1. K1 La1 O6 Ti2 (Pmm2): r²SCAN unit-cell volume 119.5 Å³, number of atoms in the cell 10
2. tetragonal perovskite lead titanate: PET-MAD-S 1.6 (machine-learned potential) unit-cell volume (5 atoms) 65.42 Å³
3. O6 Si1 Ti3 (Pca2_1): r2SCAN+U unit-cell volume 424.0 Å³, number of formula units Z 4
4. Bi1 In1 Te1 (P3m1): r2SCAN+rVV10 unit-cell volume 217.3 Å³, number of formula units Z 2
5. chalcopyrite silver gallium telluride: PBEsol unit-cell volume 477.1 Å³, number of formula units Z 4, volume per atom 29.82 Å³
6. Ba3 O3 Si1 (Cmcm): r²SCAN unit-cell volume 1227 Å³, number of atoms in the cell 56
7. MgZnSe2 (R3m): PBEsol+U unit-cell volume (hexagonal axes, 12 atoms) 285.6 Å³
8. manganese(II,III) oxide (I4_1/amd): PBE unit-cell volume (Z = 4) 317.2 Å³, volume per atom 11.33 Å³
9. Cl1 I1 Pd1 (P2_12_12): rev-vdW-DF2 unit-cell volume 344.5 Å³, number of atoms in the cell 12
10. TiTaH3 (Cmme): r²SCAN unit-cell volume 170.2 Å³, number of formula units Z 4
11. Ba1 O3 Ta1 (Pm-3m): WC unit-cell volume 67.77 Å³, number of formula units Z 1
12. As2 Ba1 O8 Zr1 (P-3m1): PBEsol unit-cell volume 194.4 Å³, number of atoms in the cell 12, volume per atom 16.20 Å³
13. Ge2 Na2 S6 Zn1 (Cc): r²SCAN unit-cell volume 1024 Å³, number of atoms in the cell 44
14. rocksalt zirconium nitride: PBEsol unit-cell volume (Z = 4) 94.28 Å³
15. B3 Be1 Pr2 Si2 (Cmmm): PBE unit-cell volume (32 atoms) 495.7 Å³, volume per atom 15.49 Å³
16. W2Rh3Zn (P4/mmm): PET-OMat-S (machine-learned potential) unit-cell volume 87.58 Å³, number of atoms in the cell 6, volume per atom 14.60 Å³
17. TiN (P-62m): GFN1-xTB (tight binding) unit-cell volume 58.75 Å³, number of atoms in the cell 6
18. PbSn (Pm-3m): r²SCAN unit-cell volume (2 atoms) 58.52 Å³, volume per atom 29.26 Å³
19. PuF3 (P63/mmc): r²SCAN unit-cell volume 104.5 Å³, number of formula units Z 2
20. WNi2Co (Ama2): PBEsol unit-cell volume (16 atoms) 182.1 Å³
21. Ag2 Cu3 (I4/mmm): EAM (force field) unit-cell volume (Z = 2) 143.8 Å³
22. C2 Cd1 Ge1 Zr4 (P-6m2): r²SCAN unit-cell volume (8 atoms) 139.9 Å³
23. CuP2 (P21/c): AM05 unit-cell volume 187.0 Å³, number of atoms in the cell 12, volume per atom 15.58 Å³
24. Fe7 Mn1 Ni2 Pd6 (C2): r²SCAN unit-cell volume (32 atoms) 424.1 Å³, volume per atom 13.25 Å³